AlWTi (Fmm2, no. 42) was studied in r²SCAN, where its density of electronic states g(E) within roughly 0.2 eV on either side of the Fermi level equals 0.760 states/eV per atom.
Within r²SCAN, the (101) surface of Ni2W(CN)8 (I4/mcm) (ending in C over C (out of CN), N (out of CN) and N) is found to have a change in distance of the outermost C atoms from the slab midplane on relaxation of -0.94 Å.
GaZn₃Ir₂ (C2/c, no. 15) was studied in r²SCAN, where its small-sphere absorption in water over the 400–700 nm range equals 23 μm²/μm³ and its small-sphere absorption in water over the 700–1350 nm range equals 7.3 μm²/μm³.
GaPt₃La₂ (Fmmm, no. 69) was studied in r²SCAN, where its mean atomic volume equals 22.8 Å³ per atom.
Within r²SCAN+rVV10, a film of cubic Ge (100) on cubic TbNiSb (100) is found to have a separation work of 1.79 J/m^2, a smallest cross-interface atomic separation of 2.22 Å and an interface dipole potential of 0.74 eV.
Electrons in ZnPdF6 (R-3) was studied in HSE06 with spin–orbit coupling, where its Seebeck coefficient at room temperature and a carrier concentration of 1e+18 cm⁻³ equals -732 uV/K, its Seebeck coefficient at room temperature and a carrier concentration of 1e+19 cm⁻³ equals -534 uV/K, its Seebeck coefficient at room temperature and a carrier concentration of 1e+20 cm⁻³ equals -337 uV/K and its Seebeck coefficient at room temperature and a carrier concentration of 1e+21 cm⁻³ equals -151 uV/K.
Fe3Sn7 (Im-3m) was studied in r²SCAN, where its mean atomic volume equals 21.1 Å³ per atom.
Within strained cells' stresses (r²SCAN), TaRhO₄ (I4₁md, no. 109) is found to have a longitudinal elastic constant supplied to AMSET of 375 GPa.
GaZnAg₂Pd₄ (P4/mmm, no. 123) was studied in r²SCAN+SOC, where its density of electronic states g(E) within roughly 0.2 eV on either side of the Fermi level equals 0.268 states/eV per atom.
Within r²SCAN, SrTcO4F (C2/m) is found to have a mean atomic volume of 19.1 Å³ per atom.
A Hᵢ center in CoPSe (cobalt phosphoselenide) (Pbca, no. 61) (growth conditions most conducive to defect formation) was studied in r²SCAN with HSE06 band edges, where its defect formation energy at the valence band maximum (q = +1) equals 0.94 eV, its defect formation energy at the valence band maximum (q = 0) equals 2.37 eV and its defect formation energy at the valence band maximum (q = -1) equals 4.17 eV.
Within r²SCAN, Mn2AgAu6 (C2/m) is found to have a total magnetic moment per atom of 0.00 μB per atom.
TaMo3Se8 (P-6m2) (+1.6% biaxial strain in the (0001) plane, other dimensions held) was studied in LDA, where its density of electronic states g(E) within roughly 0.4 eV on either side of the Fermi level equals 0.199 states/eV per atom.
Within r²SCAN+SOC, MoTiCN (P-6, no. 174) (constrained to the ZrMoCN lattice) is found to have a calculated band gap of 0.00 eV.
a film of tetragonal Zr₃GeO₈ (103) on tetragonal AlInP₂ (100) [zincblende (110)] was studied in r²SCAN+rVV10, where its separation work equals 1.30 J/m^2, its smallest cross-interface atomic separation equals 1.61 Å and its interface dipole potential equals -0.14 eV.
Within r²SCAN+U, Ba2CaCuMn2F14 (C2/c) is found to have a NN Mn–F separation of 1.83 Å, a NN Cu–F separation of 1.89 Å, a NN Ca–F separation of 2.27 Å and a NN Ba–F separation of 2.68 Å.
SnGaPd₃ (P2₁/m, no. 11) was studied in r²SCAN, where its electron occupation of the 4d subshell per palladium atom equals 9.3, its EF-referenced center of mass of the occupied Pd 4d partial DOS equals -3.15 eV, its electron occupation of the 4s subshell per gallium atom equals 1.1, its EF-referenced center of mass of the occupied Ga 4s partial DOS equals -7.15 eV, its electron occupation of the 4p subshell per gallium atom equals 2.1 and its EF-referenced center of mass of the occupied Ga 4p partial DOS equals -3.75 eV.
Mo₃SSe₃Te₂ (P3m1, no. 156) was studied in rVV10, where its mean atomic volume equals 22.5 Å³ per atom.
GaTa₈ (I4/mmm, no. 139) was studied in r²SCAN, where its minimum optical phonon frequency ω_min at the Γ point (imaginary modes negative) equals 69.63 cm-1.
Within r²SCAN, SnPd₂Tb₂ (P4/mbm, no. 127) is found to have a real part of the relative permittivity at 633 nm of 0.48 and an imaginary dielectric function ε2(633 nm) of 16.
Within r²SCAN, Na₂SiN₂ (Pbcn, no. 60) is found to have a mean atomic volume of 12.4 Å³ per atom.
Within r²SCAN shifted to the HSE06 gap, CeLaO₂S (P3m1, no. 156) is found to have an absorption threshold for vertical transitions at α = 1 μm⁻¹ of 2.75 eV, a calculated energy difference ΔE (absorption onset minus band gap) of 0.07 eV, an absorption threshold for vertical transitions at α = 10 μm⁻¹ of 2.84 eV, a direct contribution to the absorption coefficient at 589 nm of 0.00 per μm and an ideal solar cell efficiency η (thickness L = 0.5 μm, direct absorption) of 7.0 %.
Within r²SCAN, AgGeNbO₅ (C2/c, no. 15) is found to have an energy above hull (E_hull) of 25 meV/atom, an E_coh per atom of 5.39 eV/atom and a mass density of 5.59 g/cc.
Pu₂PaRb₃Se₆ (C2/m, no. 12) was studied in r²SCAN+rVV10, where its DOS at EF with SOC equals 0.91 per eV per atom.